chalcopyrite copper indium sulfide, Cu antisite on the In site, at the chemical potential limit most favorable to the defect | r2SCAN with HSE06 band edges | E_f(q = -2, EF = E_VBM): 2.25 eV
Ag2CaSiS4 (space group #31), -1.5% (001) biaxial strain | DFT-r2SCAN | cell length a: 8.397 angstrom | unit-cell parameter b: 6.627 angstrom | c-axis lattice parameter: 6.595 angstrom | mass density: 3.729 g/cm3 | mean nearest-neighbour (NN) spacing: 2.296 angstrom | shortest S nearest-neighbour distance: 2.120 angstrom
CaLaCrTaO6 (space group #7) | r2SCAN+U | 5d-projected electron count per Ta site in the occupied bands: 2.4 | VBM-referenced center of mass of the occupied Ta 5d partial DOS: -6.24 eV | 2p-projected electron count per O site in the occupied bands: 5.0 | VBM-referenced center of mass of the occupied O 2p partial DOS: -4.82 eV
Mg5ZnO6 (space group #123), +1% (001) biaxial strain | DFT-PBEsol | atomic volume: 9.5 Å³ per atom
Ba3SrSn2O8 (space group #38) | DFT-r2SCAN | CBM effective mass: 0.39 m0
FeMoCl6 (11-20) (space group #189) | r2SCAN+U+rVV10 | γ_surf: 0.12 J/m^2
InSbS3 (space group Pnma), In vacancy | r2SCAN+rVV10 with HSE06 band edges (remark: further charges may be stable) | E_ZPL (electron capture, initial charge +3): 1.39 eV | mean phonon energy ħω for electron capture at q = +3: 13 meV
Y3InS6 (space group Pnnm) | r2SCAN + SOC | spin-orbit-induced spin splitting in the valence band: 0.00 meV | k-linear spin-splitting coefficient of the valence band: 0.00 eV Å | CB spin splitting: 0.00 meV | CB spin-splitting coefficient α: 0.00 eV Å